Calculations on SrAg₂PbS₄ [I4̄2m, tetragonal] (under uniaxial strain of -1.5% in the [100] direction) with PET-MAD-S 1.6 (machine-learned potential) yield a minimum optical phonon frequency ω_min at the Γ point (imaginary modes negative) of 51.48 cm^-1.